Q: What does r2SCAN meta-GGA give for ordered Hf0.5Zr0.5W2 (space group F-43m, No. 216)?
A: The density of states within about 0.2 eV of the Fermi level is 0.391 states/eV per atom.

Task: estimate the r2SCAN meta-GGA result for Ta2Ir2GaSb (space group I-42d, No. 122).
Answer: volume 18.9 Å³ per atom

Q: What does MACE-MPA-0 (machine-learned potential) give for HfMo2CrN4 (space group P3m1, No. 156)?
A: The lowest optical phonon at the zone centre (negative if imaginary) is 84.35 cm⁻¹.

Q: What does r2SCAN meta-GGA give for TmCoSi (space group Pnma, No. 62)?
A: The elongation of the equilibrium shape is 1.25, the flatness of the equilibrium shape is 1.023, the share of the equilibrium shape on its main form of face is 41 %, the mean surface energy of the equilibrium shape is 1.57 J/m², the formation energy of a 5 nm particle is -0.527 eV per atom and the sphericity of the equilibrium shape is 0.93.

Q: What does r2SCAN+rVV10 give for amorphous Ge36Te35Se29 (remark: a learned potential made the glass)?
A: The harmonic heat capacity (100 K) is 0.195 J/(g K), the harmonic heat capacity (150 K) is 0.227 J/(g K), the harmonic heat capacity (200 K) is 0.242 J/(g K), the harmonic heat capacity (250 K) is 0.250 J/(g K), the harmonic heat capacity (300 K) is 0.255 J/(g K) and the harmonic heat capacity (400 K) is 0.260 J/(g K).

Q: What does optB88-vdW give for a sheet of LuOBr (space group R-3m) (1 layer)?
A: The cleavage energy is 0.30 J/m².

Q: What does r2SCAN with HSE06 band edges give for a N_S center in hexagonal Ga2S3 (position 6a, x/a = 0.0, y/b = 0.35, z/c = 0.87) (remark: further charges may be stable)?
A: The transition level above valence band (0/-1) is 0.63 eV and the transition level below conduction band (0/-1) is 2.29 eV.

Task: estimate the r2SCAN with HSE06's shift result for amorphous germanium-tellurium-selenium-sulfur (24 at.% Ge, 6 at.% Te, 63 at.% Se and 7 at.% S) (remark: a learned potential made the glass).
Answer: refractive index at 1550 nm 2.490

Task: estimate the r2SCAN meta-GGA result for B on Si's site next to Hf on Si's site in beta-Si3N4 (space group P63/m) (remark: some electrons of B_Si–Hf_Si(-2) may be the host's own; some electrons of B_Si–Hf_Si(-3) may be the host's own).
Answer: transition level above valence band (-2/-3) 4.86 eV

Q: What does r2SCAN with HSE06 band edges give for Cd on K's site in K3Cd2SbO6 (space group C2/m) (site 2a at 0 0 0, in the growth that favours it most) (remark: further charges may be stable)?
A: The formation energy with Fermi level in mid gap is -0.20 eV.

Q: What does r2SCAN+rVV10 give for CuTe2Br (space group P2_1/c, No. 14)?
A: The electrons per atom (filled shells, Br 4p) is 5.6 and the band centre from the valence band top (filled shells, Br 4p) is -3.01 eV.

Task: estimate the evGW0 result for BaGa4Se7 (space group Pc, No. 7) (lattice parameters and atomic positions from r2SCAN+rVV10).
Answer: theoretical least direct gap 3.24 eV
Measurements on BaGa4Se7 (Pc) find a band gap of 2.64 eV.

Task: estimate the HSE06 hybrid DFT result for a Vac_As center in K3Al2As3 (space group P2_1/m, No. 11) (atomic position 2e: 0.67, 0.25, 0.26) (remark: further charges may be stable).
Answer: transition level above valence band (+2/+1) 0.04 eV, transition level below conduction band (+2/+1) 2.05 eV, transition level above valence band (+1/-1) 1.65 eV and transition level below conduction band (+1/-1) 0.44 eV

Task: estimate the MS0 result for YCu4Zn2 (space group I4/mmm) (+2.25% biaxial strain in the (001) plane).
Answer: density of states within about 0.2 eV of the Fermi level 0.451 states/eV per atom

Task: estimate the r2SCAN meta-GGA result for Ba5PuN4H2 (space group Amm2, No. 38).
Answer: electron density of states mass 2.3 m_e, effective density of conduction states at 300 K 8.9e+19 per cm³, distance to the next conduction band of its spin 0.10 eV, distance to the conduction bottom of the other spin 0.03 eV, hole mass 4.1 m_e and hole density of states mass 4.5 m_e

Task: estimate the r2SCAN meta-GGA result for Pd3Ga7 (space group Im-3m, No. 229).
Answer: root mean square Fermi speed 0.94 ×10⁶ m/s, coupling weighted logarithmic mean phonon energy 11 meV, coupling weighted root mean square phonon energy 14 meV, lambda times mean square phonon energy 71 meV², phonon energy below which half of lambda lies 10 meV and highest phonon energy 32 meV